1. Cs2GeTe3 (space group No. 12): r2SCAN+rVV10 volume per atom 44.0 Å3/atom
2. skutterudite LaPt4Ge12: r2SCAN volume per atom 19.1 Å3/atom
3. PtBeSi (space group No. 62): PBE volume per atom 13.4 Å3/atom
4. δ-Al3Ni2, P = 6 GPa: r2SCAN volume per atom 13.0 Å3/atom